[r²SCAN] NbFeAl2 (space group No. 123): electrons per atom (filled shells, Nb 4d) = 4.4, band centre from the Fermi level (filled shells, Nb 4d) = -2.07 eV, electrons per atom (filled shells, Fe 3d) = 7.1, band centre from the Fermi level (filled shells, Fe 3d) = -1.42 eV, electrons per atom (filled shells, Al 3p) = 2.2, band centre from the Fermi level (filled shells, Al 3p) = -3.46 eV
[r2SCAN+rVV10] BaSc2As2 (space group I4/mmm): electrons per atom (filled shells, As 4p) = 4.3, band centre from the Fermi level (filled shells, As 4p) = -3.03 eV
[r²SCAN] SrAgRu2O8 (space group No. 12): electrons per atom (filled shells, Ag 4d) = 9.6, band centre from the Fermi level (filled shells, Ag 4d) = -2.86 eV, electrons per atom (filled shells, Ru 4d) = 5.4, band centre from the Fermi level (filled shells, Ru 4d) = -6.35 eV, electrons per atom (filled shells, O 2p) = 4.8, band centre from the Fermi level (filled shells, O 2p) = -4.39 eV
[r2SCAN+rVV10] C8H12O2 (space group P-1): electrons per atom (filled shells, C 2p) = 2.9, band centre from the valence band top (filled shells, C 2p) = -3.28 eV, electrons per atom (filled shells, H 1s) = 0.7, band centre from the valence band top (filled shells, H 1s) = -4.11 eV, electrons per atom (filled shells, O 2p) = 4.7, band centre from the valence band top (filled shells, O 2p) = -3.34 eV
[r²SCAN] AgGa14Al (space group No. 123): electrons per atom (filled shells, Al 3p) = 1.8, band centre from the Fermi level (filled shells, Al 3p) = -5.01 eV
[r²SCAN] La2Sn (space group I4/mmm): electrons per atom (filled shells, La 5d) = 2.3, band centre from the Fermi level (filled shells, La 5d) = -1.48 eV, electrons per atom (filled shells, La 4f) = 0.1, band centre from the Fermi level (filled shells, La 4f) = -1.04 eV, electrons per atom (filled shells, Sn 5s) = 1.3, band centre from the Fermi level (filled shells, Sn 5s) = -7.03 eV
[r²SCAN] HfAu4Al3 (space group No. 166): electrons per atom (filled shells, Hf 5d) = 3.2, band centre from the Fermi level (filled shells, Hf 5d) = -2.83 eV, electrons per atom (filled shells, Au 5d) = 9.6, band centre from the Fermi level (filled shells, Au 5d) = -5.83 eV, electrons per atom (filled shells, Al 3p) = 2.4, band centre from the Fermi level (filled shells, Al 3p) = -4.57 eV
[r2SCAN+rVV10] (HBr)2(Se2Br2) (space group No. 1): electrons per atom (filled shells, H 1s) = 0.6, band centre from the valence band top (filled shells, H 1s) = -5.42 eV, electrons per atom (filled shells, Se 4p) = 3.9, band centre from the valence band top (filled shells, Se 4p) = -3.00 eV, electrons per atom (filled shells, Br 4p) = 5.2, band centre from the valence band top (filled shells, Br 4p) = -2.23 eV